Computed values

Formula	Space group	Functional	per-atom electron population of the occupied N(2p) states	VBM-referenced center of mass of the occupied N 2p partial DOS [eV]	per-atom electron population of the occupied H(1s) states	VBM-referenced center of mass of the occupied H 1s partial DOS [eV]	per-atom electron population of the occupied Cr(3d) states	VBM-referenced center of mass of the occupied Cr 3d partial DOS [eV]
C2H10CrN2O4	P212121	r2SCAN+U+rVV10	3.9	-6.35	0.5	-5.50	3.9	-3.06